compound, space group, theory, remark, result
TeSe₃O, P1, HSE06+SOC, -, undoped electrical conductivity over relaxation time at 900 K 0.00020 ×10¹⁸ per Ω m s
luzonite-type InGa₃P₄, P4̄3m, r²SCAN+SOC, -, undoped electrical conductivity over relaxation time at 900 K 0.00039 ×10¹⁸ per Ω m s
La₃Si₃Cl₂, C2/m, r²SCAN+SOC, "The undoped crystal's own electrons and holes change the coefficient by 10 μV/K or more up to 10²¹ per cm³ at 300 K, up to 10²¹ at 600 K and up to 10²¹ at 900 K, and the second set's often at heavier doping and lower temperature too. Those values, of which some even have their sign reversed, hang on the overlap, and on giving electrons and holes the same relaxation time. r2SCAN can close a real gap. HSE06 gives these bands no gap", intrinsic σ/τ along the most conductive axis at room temperature 170 ×10¹⁸ per Ω m s; intrinsic σ/τ along the most conductive axis at 600 K 160 ×10¹⁸ per Ω m s; intrinsic σ/τ along the most conductive axis at 900 K 160 ×10¹⁸ per Ω m s; second-largest eigenvalue of the σ/τ tensor at zero doping and 300 K 33 ×10¹⁸ per Ω m s; second-largest eigenvalue of the σ/τ tensor at zero doping and 600 K 34 ×10¹⁸ per Ω m s; second-largest eigenvalue of the σ/τ tensor at zero doping and 900 K 37 ×10¹⁸ per Ω m s
Ba₂ZnAsN, P2₁/m, HSE06+SOC, -, undoped electrical conductivity over relaxation time at 900 K 0.0056 ×10¹⁸ per Ω m s
ZnInON, Pmc2₁, r²SCAN+SOC, "The undoped crystal's own electrons and holes change the coefficient by 10 μV/K or more up to 10¹⁸ per cm³ at 300 K, up to 10¹⁹ at 600 K and up to 10²⁰ at 900 K, and the second set's often at heavier doping and lower temperature too. Those values, of which some even have their sign reversed, hang on the gap, and on giving electrons and holes the same relaxation time. r2SCAN usually makes a gap too narrow. HSE06 gives these bands a gap of 1.10 eV", undoped conductivity σ along lattice vector c divided by scattering time τ at room temperature 0.049 ×10¹⁸ per Ω m s; undoped conductivity σ along lattice vector c divided by scattering time τ at 600 K 0.68 ×10¹⁸ per Ω m s; undoped conductivity σ along lattice vector c divided by scattering time τ at 900 K 2.0 ×10¹⁸ per Ω m s
HoB₂C₂, P4/mbm, r²SCAN+SOC, "The undoped crystal's own electrons and holes change the coefficient by 10 μV/K or more up to 10²¹ per cm³ at 300 K, up to 10²¹ at 600 K and up to 10²¹ at 900 K, and the second set's often at heavier doping and lower temperature too. Those values, of which some even have their sign reversed, hang on the overlap, and on giving electrons and holes the same relaxation time. r2SCAN can close a real gap. In the DFT code and without spin-orbit coupling, HSE06 gives these bands no gap", relaxation-time-normalized electrical conductivity of the undoped crystal parallel to the a axis at room temperature 570 ×10¹⁸ per Ω m s; relaxation-time-normalized electrical conductivity of the undoped crystal parallel to the a axis at 600 K 570 ×10¹⁸ per Ω m s; relaxation-time-normalized electrical conductivity of the undoped crystal parallel to the a axis at 900 K 570 ×10¹⁸ per Ω m s; undoped conductivity σ along lattice vector c divided by scattering time τ at room temperature 580 ×10¹⁸ per Ω m s; undoped conductivity σ along lattice vector c divided by scattering time τ at 600 K 570 ×10¹⁸ per Ω m s; undoped conductivity σ along lattice vector c divided by scattering time τ at 900 K 560 ×10¹⁸ per Ω m s
SrAg2Ge2, I4/mmm, r²SCAN+SOC, "The undoped crystal's own electrons and holes change the coefficient by 10 μV/K or more up to 10²⁰ per cm³ at 300 K, up to 10²¹ at 600 K and up to 10²¹ at 900 K, and the second set's often at heavier doping and lower temperature too. Those values hang on the overlap, and on giving electrons and holes the same relaxation time. r2SCAN can close a real gap", relaxation-time-normalized electrical conductivity of the undoped crystal parallel to the a axis at room temperature 480 ×10¹⁸ per Ω m s; relaxation-time-normalized electrical conductivity of the undoped crystal parallel to the a axis at 600 K 480 ×10¹⁸ per Ω m s; relaxation-time-normalized electrical conductivity of the undoped crystal parallel to the a axis at 900 K 480 ×10¹⁸ per Ω m s; undoped conductivity σ along lattice vector c divided by scattering time τ at room temperature 790 ×10¹⁸ per Ω m s; undoped conductivity σ along lattice vector c divided by scattering time τ at 600 K 790 ×10¹⁸ per Ω m s; undoped conductivity σ along lattice vector c divided by scattering time τ at 900 K 790 ×10¹⁸ per Ω m s
SnSe₂, R3̄m, HSE06+SOC, -, undoped electrical conductivity over relaxation time at 600 K 0.0023 ×10¹⁸ per Ω m s; undoped electrical conductivity over relaxation time at 900 K 0.090 ×10¹⁸ per Ω m s
Bi₃AsTe₆, R3m, HSE06+SOC, -, relaxation-time-normalized electrical conductivity of the undoped crystal parallel to the a axis at room temperature 0.74 ×10¹⁸ per Ω m s; relaxation-time-normalized electrical conductivity of the undoped crystal parallel to the a axis at 600 K 3.2 ×10¹⁸ per Ω m s; relaxation-time-normalized electrical conductivity of the undoped crystal parallel to the a axis at 900 K 6.6 ×10¹⁸ per Ω m s
MgCd₂Te₃, Cc, r²SCAN+SOC, -, intrinsic σ/τ along the most conductive axis at 900 K 0.00026 ×10¹⁸ per Ω m s; second-largest eigenvalue of the σ/τ tensor at zero doping and 900 K 0.00026 ×10¹⁸ per Ω m s; undoped σ/τ along the least conducting axis at 900 K 0.00025 ×10¹⁸ per Ω m s
Ba₂HfSe₂S₂, I4/mmm, HSE06+SOC, -, relaxation-time-normalized electrical conductivity of the undoped crystal parallel to the a axis at 600 K 4.4e-05 ×10¹⁸ per Ω m s; relaxation-time-normalized electrical conductivity of the undoped crystal parallel to the a axis at 900 K 0.0057 ×10¹⁸ per Ω m s; undoped conductivity σ along lattice vector c divided by scattering time τ at 600 K 1.5e-05 ×10¹⁸ per Ω m s; undoped conductivity σ along lattice vector c divided by scattering time τ at 900 K 0.0013 ×10¹⁸ per Ω m s
BaIn₂Te₄, Cccm, r²SCAN+SOC, "The undoped crystal's own electrons and holes change the coefficient by 10 μV/K or more up to 10¹⁸ per cm³ at 900 K, and the second set's often at heavier doping and lower temperature too. Those values hang on the gap, and on giving electrons and holes the same relaxation time. r2SCAN usually makes a gap too narrow. HSE06 gives these bands a gap of 1.40 eV", undoped electrical conductivity over relaxation time at 600 K 0.00015 ×10¹⁸ per Ω m s; undoped electrical conductivity over relaxation time at 900 K 0.0085 ×10¹⁸ per Ω m s